DFT results

1. MgBe2Te3 (Cc), interstitial Mg: r2SCAN+rVV10 with HSE06 band edges (2+/+) defect level above the top of the valence band 2.00 eV, (2+/+) defect level below the bottom of the conduction band 0.76 eV
2. γ-tin(IV) nitride, Si_N defect: r2SCAN with HSE06 band edges (remark: further charges may be stable) (3+/2+) defect level above the top of the valence band 1.57 eV, (3+/2+) defect level below the bottom of the conduction band 0.07 eV, (2+/+) defect level above the top of the valence band 1.60 eV, (2+/+) defect level below the bottom of the conduction band 0.03 eV, donor ionization energy (+/0) 0.01 eV
3. Mg6SnO8 (Fm-3m, cubic), Al_Sn defect: r2SCAN with HSE06 band edges (remark: further charges may be stable; The perfect crystal gains by a distortion that a defect or a carrier set off in another calculation, so it is probably unstable at 0 K, and these numbers are for the undistorted form) acceptor ionization energy (0/-) 1.66 eV, (0/-) defect level below the bottom of the conduction band 3.91 eV
4. BaGeF6 (R-3m), interstitial F: DFT-HSE06 (+/0) defect level above the top of the valence band 1.00 eV, donor ionization energy (+/0) 7.57 eV, acceptor ionization energy (0/-) 3.27 eV, (0/-) defect level below the bottom of the conduction band 5.30 eV
5. wurtzite magnesium telluride, N_Te defect: DFT-HSE06 (remark: further charges may be stable) (3+/0) defect level above the top of the valence band 0.26 eV, (3+/0) defect level below the bottom of the conduction band 3.11 eV, acceptor ionization energy (0/-) 0.35 eV, (0/-) defect level below the bottom of the conduction band 3.02 eV
6. alpha-trisilicon tetranitride, Ba_Si defect, direct coordinates 0.08 0.51 0, Wyckoff symbol 6c: DD-RSH-CAM acceptor ionization energy (0/-) 3.48 eV, (0/-) defect level below the bottom of the conduction band 3.82 eV, (-/2-) defect level above the top of the valence band 3.70 eV, (-/2-) defect level below the bottom of the conduction band 3.60 eV
7. MgBeS2 (I-42d, tetragonal), V_S defect: DD-RSH-CAM (remark: further charges may be stable) (2+/+) defect level above the top of the valence band 2.75 eV, (2+/+) defect level below the bottom of the conduction band 2.25 eV, (+/0) defect level above the top of the valence band 3.00 eV, donor ionization energy (+/0) 2.00 eV, (0/2-) defect level above the top of the valence band 4.98 eV, (0/2-) defect level below the bottom of the conduction band 0.02 eV
8. Hf2N2S (P-3m1), interstitial H: DD-RSH-CAM (+/-) defect level above the top of the valence band 1.37 eV, (+/-) defect level below the bottom of the conduction band 0.52 eV
9. alpha-bismuth orthotantalate, Ta_i defect: DD-RSH-CAM (5+/+) defect level above the top of the valence band 3.63 eV, (5+/+) defect level below the bottom of the conduction band 1.59 eV
10. monoclinic hafnium dioxide, S_O-Li_i pair: DFT-r2SCAN (remark: some electrons of S_O–Li_i(0) may be the host's own; some electrons of S_O–Li_i(-1) may be the host's own; a level of S_O–Li_i may be missing) acceptor ionization energy (0/-) 4.49 eV
11. Sr2TiO(PO4)2 (Cc, monoclinic), La_Sr defect, Wyckoff position 4a (0, 0.38, 0.5): r2SCAN with HSE06 band edges (remark: further charges may be stable) (+/0) defect level above the top of the valence band 3.49 eV, donor ionization energy (+/0) 1.04 eV
12. AgCuAl2Se4 (I-42m, tetragonal), V_Se defect: DFT-HSE06 (2+/0) defect level above the top of the valence band 0.31 eV, (2+/0) defect level below the bottom of the conduction band 1.44 eV, acceptor ionization energy (0/-) 1.12 eV, (0/-) defect level below the bottom of the conduction band 0.62 eV
13. Cu3P4S3Br3 (Pnma, orthorhombic), Se_Br defect, 8d site (0.2, 0.05, 0.84): r2SCAN with HSE06 band edges (remark: further charges may be stable) acceptor ionization energy (0/-) 1.31 eV, (0/-) defect level below the bottom of the conduction band 1.40 eV
14. BaP3 (C2/m, monoclinic), Ge_P defect, Wyckoff position 4i (0.41, 0, 0.02): r2SCAN+rVV10 with HSE06 band edges (+/0) defect level above the top of the valence band 0.17 eV, donor ionization energy (+/0) 0.99 eV, acceptor ionization energy (0/-) 0.48 eV, (0/-) defect level below the bottom of the conduction band 0.69 eV
15. alpha-tellurium(IV) oxide, Sb_Te defect: r2SCAN with HSE06 band edges acceptor ionization energy (0/-) 1.24 eV, (0/-) defect level below the bottom of the conduction band 2.91 eV
16. GaNbO4 (C2/m), interstitial Nb: DD-RSH-CAM (5+/4+) defect level above the top of the valence band 3.02 eV, (5+/4+) defect level below the bottom of the conduction band 3.49 eV, (4+/3+) defect level above the top of the valence band 3.49 eV, (4+/3+) defect level below the bottom of the conduction band 3.01 eV, (3+/2+) defect level above the top of the valence band 4.78 eV, (3+/2+) defect level below the bottom of the conduction band 1.73 eV